Computed values

When ordered Ba0.5Sr1.5Si [Pmc21, No. 26] is calculated with r²SCAN+SOC (remark: The undoped crystal's own electrons and holes change the coefficient by 10 μV/K or more up to 10¹⁹ per cm³ at 600 K and up to 10²⁰ at 900 K, and the second set's often at heavier doping and lower temperature too. Those values, of which some even have their sign reversed, hang on the gap, and on giving electrons and holes the same relaxation time. r2SCAN usually makes a gap too narrow. HSE06 gives these bands a gap of 0.56 eV), the undoped conductivity over relaxation time (c, 300 K) is 0.00074 ×10¹⁸ per Ω m s, the undoped conductivity over relaxation time (c, 600 K) is 0.061 ×10¹⁸ per Ω m s and the undoped conductivity over relaxation time (c, 900 K) is 0.37 ×10¹⁸ per Ω m s.
We ran HSE06+SOC on the cesium copper zirconium selenide CsCuZrSe3 [Cmcm, No. 63] and found that its undoped conductivity over relaxation time (a, 600 K) is 0.0023 ×10¹⁸ per Ω m s, its undoped conductivity over relaxation time (a, 900 K) is 0.084 ×10¹⁸ per Ω m s, its undoped conductivity over relaxation time (c, 600 K) is 0.00058 ×10¹⁸ per Ω m s and its undoped conductivity over relaxation time (c, 900 K) is 0.022 ×10¹⁸ per Ω m s.
When Sb2O5 [C2/c] is calculated with r²SCAN+SOC (remark: The undoped crystal's own electrons and holes change the coefficient by 10 μV/K or more up to 10¹⁸ per cm³ at 900 K, and the second set's often at heavier doping and lower temperature too. Those values hang on the gap, and on giving electrons and holes the same relaxation time. r2SCAN usually makes a gap too narrow. HSE06 gives these bands a gap of 2.34 eV), the undoped conductivity over relaxation time (900 K) is 0.0040 ×10¹⁸ per Ω m s.
When copper tantalum telluride [P-43m, No. 215] is calculated with r²SCAN+SOC (remark: The undoped crystal's own electrons and holes change the coefficient by 10 μV/K or more up to 10¹⁸ per cm³ at 900 K, and the second set's often at heavier doping and lower temperature too. Those values hang on the gap, and on giving electrons and holes the same relaxation time. r2SCAN usually makes a gap too narrow. HSE06 gives these bands a gap of 1.58 eV), the undoped conductivity over relaxation time (600 K) is 0.00012 ×10¹⁸ per Ω m s and the undoped conductivity over relaxation time (900 K) is 0.0087 ×10¹⁸ per Ω m s.
When the erbium silver silicide ErAgSi [P-62m, No. 189] is calculated with r²SCAN+SOC (remark: The undoped crystal's own electrons and holes change the coefficient by 10 μV/K or more up to 10²¹ per cm³ at 300 K, up to 10²¹ at 600 K and up to 10²¹ at 900 K, and the second set's often at heavier doping and lower temperature too. Those values, of which some even have their sign reversed, hang on the overlap, and on giving electrons and holes the same relaxation time. r2SCAN can close a real gap. In the DFT code and without spin-orbit coupling, HSE06 gives these bands no gap), the undoped conductivity over relaxation time (a, 300 K) is 25 ×10¹⁸ per Ω m s, the undoped conductivity over relaxation time (a, 600 K) is 27 ×10¹⁸ per Ω m s, the undoped conductivity over relaxation time (a, 900 K) is 30 ×10¹⁸ per Ω m s, the undoped conductivity over relaxation time (c, 300 K) is 74 ×10¹⁸ per Ω m s, the undoped conductivity over relaxation time (c, 600 K) is 81 ×10¹⁸ per Ω m s and the undoped conductivity over relaxation time (c, 900 K) is 89 ×10¹⁸ per Ω m s.
When ZnSiAsP [I212121, No. 24] is calculated with r²SCAN+SOC, the undoped conductivity over relaxation time (a, 900 K) is 0.0013 ×10¹⁸ per Ω m s, the undoped conductivity over relaxation time (b, 900 K) is 0.0016 ×10¹⁸ per Ω m s and the undoped conductivity over relaxation time (c, 900 K) is 0.0019 ×10¹⁸ per Ω m s.
When the strontium bismuth sulfide Sr4Bi2S [Cmce, No. 64] is calculated with HSE06+SOC, the undoped conductivity over relaxation time (300 K) is 3.6e-06 ×10¹⁸ per Ω m s, the undoped conductivity over relaxation time (600 K) is 0.0046 ×10¹⁸ per Ω m s and the undoped conductivity over relaxation time (900 K) is 0.067 ×10¹⁸ per Ω m s.
When the barium hafnium zirconium sulfide Ba2HfZrS6 [Fm-3m, No. 225] is calculated with r²SCAN+SOC (remark: The undoped crystal's own electrons and holes change the coefficient by 10 μV/K or more up to 10¹⁹ per cm³ at 900 K, and the second set's often at heavier doping and lower temperature too. Those values, of which some even have their sign reversed, hang on the gap, and on giving electrons and holes the same relaxation time. r2SCAN usually makes a gap too narrow. HSE06 gives these bands a gap of 1.25 eV), the undoped conductivity over relaxation time (600 K) is 0.0046 ×10¹⁸ per Ω m s and the undoped conductivity over relaxation time (900 K) is 0.13 ×10¹⁸ per Ω m s.
We ran r²SCAN+SOC on ordered Cd0.2Zn0.8Se [R3m, No. 160] and found that its undoped conductivity over relaxation time (900 K) is 0.0015 ×10¹⁸ per Ω m s.
When potassium nickel(IV) periodate [P312, No. 149] is calculated with r²SCAN+SOC (remark: The holes are so heavy that they may hop rather than move in bands, which the calculation assumes), the undoped conductivity over relaxation time (900 K) is 0.00022 ×10¹⁸ per Ω m s.
When the copper indium aluminum sulfide Cu2InAlS4 [I-4, No. 82] is calculated with r²SCAN+SOC (remark: The undoped crystal's own electrons and holes change the coefficient by 10 μV/K or more up to 10¹⁸ per cm³ at 900 K, and the second set's often at heavier doping and lower temperature too. Those values hang on the gap, and on giving electrons and holes the same relaxation time. r2SCAN usually makes a gap too narrow. HSE06 gives these bands a gap of 2.06 eV), the undoped conductivity over relaxation time (a, 900 K) is 0.0084 ×10¹⁸ per Ω m s and the undoped conductivity over relaxation time (c, 900 K) is 0.0077 ×10¹⁸ per Ω m s.
When Sn2S3 [P21/m] is calculated with r²SCAN+SOC (remark: The undoped crystal's own electrons and holes change the coefficient by 10 μV/K or more up to 10¹⁸ per cm³ at 600 K and up to 10¹⁹ at 900 K, and the second set's often at heavier doping and lower temperature too. Those values, of which some even have their sign reversed, hang on the gap, and on giving electrons and holes the same relaxation time. r2SCAN usually makes a gap too narrow. HSE06 gives these bands a gap of 0.95 eV), the undoped conductivity over relaxation time (third, 300 K) is 2.7e-05 ×10¹⁸ per Ω m s, the undoped conductivity over relaxation time (third, 600 K) is 0.020 ×10¹⁸ per Ω m s and the undoped conductivity over relaxation time (third, 900 K) is 0.25 ×10¹⁸ per Ω m s.
We ran HSE06+SOC on Ba2Ca2Sb2O [I4/mmm] and found that its undoped conductivity over relaxation time (a, 600 K) is 0.0043 ×10¹⁸ per Ω m s, its undoped conductivity over relaxation time (a, 900 K) is 0.077 ×10¹⁸ per Ω m s, its undoped conductivity over relaxation time (c, 600 K) is 0.00043 ×10¹⁸ per Ω m s and its undoped conductivity over relaxation time (c, 900 K) is 0.0072 ×10¹⁸ per Ω m s.
When LiSr2Ge3 [Fmmm] is calculated with r²SCAN+SOC (remark: The undoped crystal's own electrons and holes change the coefficient by 10 μV/K or more up to 10²⁰ per cm³ at 300 K, up to 10²¹ at 600 K and up to 10²¹ at 900 K, and the second set's often at heavier doping and lower temperature too. Those values, of which some even have their sign reversed, hang on the overlap, and on giving electrons and holes the same relaxation time. r2SCAN can close a real gap. HSE06 gives these bands no gap), the undoped conductivity over relaxation time (a, 300 K) is 56 ×10¹⁸ per Ω m s, the undoped conductivity over relaxation time (a, 600 K) is 60 ×10¹⁸ per Ω m s, the undoped conductivity over relaxation time (a, 900 K) is 65 ×10¹⁸ per Ω m s, the undoped conductivity over relaxation time (b, 300 K) is 28 ×10¹⁸ per Ω m s, the undoped conductivity over relaxation time (b, 600 K) is 30 ×10¹⁸ per Ω m s and the undoped conductivity over relaxation time (b, 900 K) is 33 ×10¹⁸ per Ω m s.
When SrCaP2 [P-62m] is calculated with HSE06+SOC, the undoped conductivity over relaxation time (a, 600 K) is 5.5e-05 ×10¹⁸ per Ω m s, the undoped conductivity over relaxation time (a, 900 K) is 0.0044 ×10¹⁸ per Ω m s, the undoped conductivity over relaxation time (c, 600 K) is 0.00025 ×10¹⁸ per Ω m s and the undoped conductivity over relaxation time (c, 900 K) is 0.020 ×10¹⁸ per Ω m s.
When Cu2MgSiTe4 [I-42m, No. 121] is calculated with HSE06+SOC, the undoped conductivity over relaxation time (a, 900 K) is 0.0015 ×10¹⁸ per Ω m s and the undoped conductivity over relaxation time (c, 900 K) is 0.0011 ×10¹⁸ per Ω m s.
We ran HSE06+SOC on ordered CdTe0.2S0.8 [I-4m2, No. 119] and found that its undoped conductivity over relaxation time (900 K) is 0.0032 ×10¹⁸ per Ω m s.
When CuHg2BSe4 [I-4, No. 82] is calculated with r²SCAN+SOC (remark: The undoped crystal's own electrons and holes change the coefficient by 10 μV/K or more up to 10¹⁹ per cm³ at 300 K, up to 10²⁰ at 600 K and up to 10²⁰ at 900 K, and the second set's often at heavier doping and lower temperature too. Those values, of which some even have their sign reversed, hang on the gap, and on giving electrons and holes the same relaxation time. r2SCAN usually makes a gap too narrow), the undoped conductivity over relaxation time (a, 300 K) is 0.45 ×10¹⁸ per Ω m s, the undoped conductivity over relaxation time (a, 600 K) is 1.4 ×10¹⁸ per Ω m s, the undoped conductivity over relaxation time (a, 900 K) is 3.1 ×10¹⁸ per Ω m s, the undoped conductivity over relaxation time (c, 300 K) is 0.25 ×10¹⁸ per Ω m s, the undoped conductivity over relaxation time (c, 600 K) is 0.89 ×10¹⁸ per Ω m s and the undoped conductivity over relaxation time (c, 900 K) is 1.8 ×10¹⁸ per Ω m s.
When tin(II) iodide [C2/m, No. 12] is calculated with r²SCAN+SOC, the undoped conductivity over relaxation time (best conducting, 900 K) is 0.00024 ×10¹⁸ per Ω m s, the undoped conductivity over relaxation time (second, 900 K) is 0.00012 ×10¹⁸ per Ω m s and the undoped conductivity over relaxation time (third, 900 K) is 0.00011 ×10¹⁸ per Ω m s.
We ran HSE06+SOC on half-Heusler LuNiBi and found that its undoped conductivity over relaxation time (300 K) is 0.66 ×10¹⁸ per Ω m s, its undoped conductivity over relaxation time (600 K) is 3.5 ×10¹⁸ per Ω m s and its undoped conductivity over relaxation time (900 K) is 7.8 ×10¹⁸ per Ω m s.
We ran r²SCAN+SOC on Ba2Bi2O2S3 [C2/m, No. 12] and found that its undoped conductivity over relaxation time (best conducting, 900 K) is 0.0023 ×10¹⁸ per Ω m s, its undoped conductivity over relaxation time (second, 900 K) is 0.00085 ×10¹⁸ per Ω m s and its undoped conductivity over relaxation time (third, 900 K) is 0.00023 ×10¹⁸ per Ω m s.
We ran HSE06+SOC on Ba2GaSnP [P21/m] and found that its undoped conductivity over relaxation time (third, 300 K) is 0.0065 ×10¹⁸ per Ω m s, its undoped conductivity over relaxation time (third, 600 K) is 0.19 ×10¹⁸ per Ω m s and its undoped conductivity over relaxation time (third, 900 K) is 0.69 ×10¹⁸ per Ω m s.
We ran HSE06+SOC on germanium monoxide [Pmn21, No. 31] and found that its undoped conductivity over relaxation time (a, 900 K) is 0.00044 ×10¹⁸ per Ω m s, its undoped conductivity over relaxation time (b, 900 K) is 0.00041 ×10¹⁸ per Ω m s and its undoped conductivity over relaxation time (c, 900 K) is 0.00061 ×10¹⁸ per Ω m s.
When In2AlAsSe3 [Cm, No. 8] is calculated with r²SCAN+SOC (remark: The undoped crystal's own electrons and holes change the coefficient by 10 μV/K or more up to 10¹⁸ per cm³ at 900 K, and the second set's often at heavier doping and lower temperature too. Those values hang on the gap, and on giving electrons and holes the same relaxation time. r2SCAN usually makes a gap too narrow. HSE06 gives these bands a gap of 1.36 eV), the undoped conductivity over relaxation time (600 K) is 0.00084 ×10¹⁸ per Ω m s and the undoped conductivity over relaxation time (900 K) is 0.027 ×10¹⁸ per Ω m s.
When AsTeS2 [P1, No. 1] is calculated with HSE06+SOC, the undoped conductivity over relaxation time (best conducting, 900 K) is 0.0046 ×10¹⁸ per Ω m s, the undoped conductivity over relaxation time (second, 900 K) is 0.00037 ×10¹⁸ per Ω m s and the undoped conductivity over relaxation time (third, 900 K) is 0.00015 ×10¹⁸ per Ω m s.
When MgGaN [P4/nmm] is calculated with r²SCAN+SOC (remark: The undoped crystal's own electrons and holes change the coefficient by 10 μV/K or more up to 10²¹ per cm³ at 300 K, up to 10²¹ at 600 K and up to 10²¹ at 900 K, and the second set's often at heavier doping and lower temperature too. Those values, of which some even have their sign reversed, hang on the overlap, and on giving electrons and holes the same relaxation time. r2SCAN can close a real gap), the undoped conductivity over relaxation time (a, 300 K) is 1100 ×10¹⁸ per Ω m s, the undoped conductivity over relaxation time (a, 600 K) is 1100 ×10¹⁸ per Ω m s, the undoped conductivity over relaxation time (a, 900 K) is 1100 ×10¹⁸ per Ω m s, the undoped conductivity over relaxation time (c, 300 K) is 12 ×10¹⁸ per Ω m s, the undoped conductivity over relaxation time (c, 600 K) is 12 ×10¹⁸ per Ω m s and the undoped conductivity over relaxation time (c, 900 K) is 12 ×10¹⁸ per Ω m s.
We ran HSE06+SOC on Ga2SiSe [I-42d, No. 122] and found that its undoped conductivity over relaxation time (900 K) is 0.00035 ×10¹⁸ per Ω m s.
We ran HSE06+SOC on the magnesium tantalum oxide Mg3Ta6O11 [P-3m1, No. 164] and found that its undoped conductivity over relaxation time (600 K) is 0.00010 ×10¹⁸ per Ω m s and its undoped conductivity over relaxation time (900 K) is 0.0072 ×10¹⁸ per Ω m s.
When Ag6SbAsS6 [R3, No. 146] is calculated with r²SCAN+SOC, the undoped conductivity over relaxation time (600 K) is 3.1e-05 ×10¹⁸ per Ω m s and the undoped conductivity over relaxation time (900 K) is 0.0032 ×10¹⁸ per Ω m s.
We ran r²SCAN+SOC on CdSnAsP [I212121] (remark: The undoped crystal's own electrons and holes change the coefficient by 10 μV/K or more up to 10¹⁸ per cm³ at 600 K and up to 10¹⁹ at 900 K, and the second set's often at heavier doping and lower temperature too. Those values, of which some even have their sign reversed, hang on the gap, and on giving electrons and holes the same relaxation time. r2SCAN usually makes a gap too narrow. HSE06 gives these bands a gap of 0.75 eV) and found that its undoped conductivity over relaxation time (300 K) is 0.00052 ×10¹⁸ per Ω m s, its undoped conductivity over relaxation time (600 K) is 0.067 ×10¹⁸ per Ω m s and its undoped conductivity over relaxation time (900 K) is 0.41 ×10¹⁸ per Ω m s.
We ran HSE06+SOC on the barium copper sulfide Ba2Cu2S3 [C2/m, No. 12] and found that its undoped conductivity over relaxation time (best conducting, 900 K) is 0.0012 ×10¹⁸ per Ω m s, its undoped conductivity over relaxation time (second, 900 K) is 0.00097 ×10¹⁸ per Ω m s and its undoped conductivity over relaxation time (third, 900 K) is 0.00074 ×10¹⁸ per Ω m s.
When NbSeBr3 [P2/c] is calculated with r²SCAN+SOC (remark: The undoped crystal's own electrons and holes change the coefficient by 10 μV/K or more up to 10¹⁹ per cm³ at 900 K, and the second set's often at heavier doping and lower temperature too. Those values hang on the gap, and on giving electrons and holes the same relaxation time. r2SCAN usually makes a gap too narrow. HSE06 gives these bands a gap of 1.68 eV), the undoped conductivity over relaxation time (600 K) is 0.00047 ×10¹⁸ per Ω m s and the undoped conductivity over relaxation time (900 K) is 0.016 ×10¹⁸ per Ω m s.